Computed values

Q: What does DFT-PBEsol give for HfWSi [No. 69]?
A: The lowest zone-centre optic mode frequency (negative when imaginary) is 96.05 cm-1, the electron-phonon coupling strength λ is 0.522 and the average distance an electron travels between collisions at 300 K is 3.559 nm.

Task: estimate the r2SCAN+rVV10 result for a (110)-oriented Ba2SnSbO6 surface [No. 139].
Answer: γ_surf 1.01 J/m²

Q: What does r2SCAN+rVV10 give for Pt (001) on a MoN-terminated MoN (11−20) (δ-MoN type) substrate (remark: this method failed its lab check)?
A: The interfacial work of separation is 4.07 J/m², the metal–substrate work of adhesion Wa (not exceeding 2σ_metal) is 4.07 J/m² and the contact angle is 51 deg.

Task: estimate the DFT-PBEsol result for Ba6NiMn [P-31c] (remark: not the ground state).
Answer: K0 11 GPa

Q: What does DFT-r2SCAN give for Ca4Ir2Zn3 [No. 12]?
A: The Ir 5d orbital occupancy per atom is 8.8, the centre of gravity of the occupied Ir 5d states with respect to the Fermi energy is -2.12 eV, the Zn 3d orbital occupancy per atom is 10 and the centre of gravity of the occupied Zn 3d states with respect to the Fermi energy is -7.14 eV.

Task: estimate the DFT-HSE06 result for a C–Ti defect pair (C_Si–Ti_Si) in β-silicon nitride.
Answer: (+/0) level relative to the valence band maximum 0.77 eV, donor ionization energy (+/0) 5.00 eV, acceptor ionization energy (0/-) 3.35 eV, (0/-) level's depth below the conduction band minimum 2.42 eV, (-/2-) level relative to the valence band maximum 4.17 eV and (-/2-) level's depth below the conduction band minimum 1.60 eV

Task: estimate the r2SCAN+rVV10 result for non-crystalline La2O3-SiO2-Al2O3 (molar ratio 33.6:50.7:15.7) (remark: a learned potential made the glass).
Answer: mass density 4.546 g/cm3, elastic modulus (E) 80.681 GPa, avg. CN of cations 5.522, mean bond length ⟨d⟩ 2.190 angstrom and ΔE_form -3.421 eV atom⁻¹

Q: What does r2SCAN+U give for Yb2RhWO6 [No. 12]?
A: The spin polarisation of the current is -100 %.

Q: What does DFT-PBEsol give for ScAgTe2 [P-3m1]?
A: The calculated lowest direct band-gap energy E_dir is 0.820 eV.

Q: What does r2SCAN+rVV10 give for non-crystalline B2O3-SiO2-CaO (molar ratio 52.7:35.1:12.2) (remark: a learned potential made the glass)?
A: The harmonic heat capacity at 100 K is 0.318 kJ/(kg K), the harmonic heat capacity at 150 K is 0.469 kJ/(kg K), the harmonic heat capacity at 200 K is 0.602 kJ/(kg K), the harmonic heat capacity at 250 K is 0.720 kJ/(kg K), the harmonic heat capacity at 300 K is 0.823 kJ/(kg K) and the harmonic heat capacity at 400 K is 0.989 kJ/(kg K).

Task: estimate the DFT-r2SCAN result for Ba4PtSn [C2/c].
Answer: magnetic moment per atom 0.07 μB/atom

Q: What does DFT-r2SCAN give for C14 Laves phase ThTc2?
A: The hyperbolic spectral bandwidth Δ(ħω) is 0.00 eV and the average interband ε₂ between 800 and 2500 nm is 70.

Q: What does DFT-r2SCAN give for Cd2HgZnS4 [No. 8]?
A: The electron effective mass is 0.13 m₀.

Task: estimate the PET-MAD-S 1.6 (machine-learned potential) result for Ti5Si [P-62m] (at 5 GPa).
Answer: V/N 15.5 Å³ per atom

Task: estimate the r2SCAN with HSE06 band edges result for PdTe on ZnO(0001) (remark: this method failed its lab check).
Answer: Schottky barrier height for electrons -0.38 eV and Schottky barrier height for holes 2.88 eV

Q: What does r2SCAN+U and HSE06 give for MnCrAsO6 [No. 102]?
A: The maximum e33 over all directions is 0.16 C/m², the maximum longitudinal piezoelectric strain coefficient is 0.5 pC/N, the maximum shear piezoelectric charge constant is 1.0 pC/N, the absolute hydrostatic piezoelectric constant dh is 0.4 pC/N, the maximum longitudinal piezoelectric voltage coefficient is 4.1 mV m/N and the maximum thickness-mode electromechanical coupling coefficient k_t² is 0.1 %.